DFT results

Crystal & System & Functional & Lateral strain ε$_{lat}$ (in-plane) [%] \\
\hline
NbSe$_2$Cl$_2$ & two-dimensional (2D) nanosheet, +1% uniaxial strain in its plane, at right angles to a shortest lattice vector & HSE06 & -0.447 \\